Calculated properties

According to r²SCAN+rVV10, Sr2ZrTiO6 (space group I4/m) has a unit cell volume (20 atoms) of 256.0 Å³.
At the DFT (PBEsol) level, delafossite CuScO2 (space group R-3m) shows a unit cell volume (hexagonal axes, Z = 3) of 151.3 Å³.
According to r²SCAN+rVV10, CaSn2As2 (space group R-3m) has a cell volume (hexagonal axes, 15 atoms) of 388.9 Å³.
According to r²SCAN+rVV10, TlAgUTe₃ (space group Cmcm) has a conventional cell volume (Z = 4) of 757.7 Å³ and a volume per atom of 31.57 Å³.